DFT results

Experiment gives PbS (cubic, Fm-3m) a zone-centre LO phonon of 223 cm⁻¹. According to r²SCAN and r²SCAN+rVV10, orthorhombic PbS (space group Pnma, #62) has a maximum polar-mode LO frequency ωLO of 259 cm⁻¹.

At the HSE06 level, SrThP2S8 (space group P42/mbc) shows a computed E_gap of 3.37 eV.